Compound  Symmetry  System  Method  Result
ZnYPO  R3̄m  conduction-band electrons  r2SCAN + spin-orbit coupling  Seebeck coefficient at 900 K (doping 1e+18 per cm³) -745 μV/K; Seebeck coefficient at 900 K (doping 1e+19 per cm³) -547 μV/K; Seebeck coefficient at 900 K (doping 1e+20 per cm³) -349 μV/K; Seebeck coefficient at 900 K (doping 1e+21 per cm³) -157 μV/K
AuK₃Se₂  R3̄c  holes in the valence band  HSE06 + spin-orbit coupling  Seebeck coefficient at 900 K (doping 1e+18 per cm³) 797 μV/K; Seebeck coefficient at 900 K (doping 1e+19 per cm³) 598 μV/K; Seebeck coefficient at 900 K (doping 1e+20 per cm³) 400 μV/K; Seebeck coefficient at 900 K (doping 1e+21 per cm³) 200 μV/K
BeZn₂O₃  Imm2  conduction-band electrons  HSE06 + spin-orbit coupling  Seebeck coefficient at 900 K (doping 1e+18 per cm³) -497 μV/K; Seebeck coefficient at 900 K (doping 1e+19 per cm³) -301 μV/K; Seebeck coefficient at 900 K (doping 1e+20 per cm³) -128 μV/K
In₃AgP₂Te₂  P4̄m2  holes in the valence band  HSE06 + spin-orbit coupling  Seebeck coefficient at 900 K (doping 1e+18 per cm³) 140 μV/K; Seebeck coefficient at 900 K (doping 1e+19 per cm³) 483 μV/K; Seebeck coefficient at 900 K (doping 1e+20 per cm³) 309 μV/K; Seebeck coefficient at 900 K (doping 1e+21 per cm³) 133 μV/K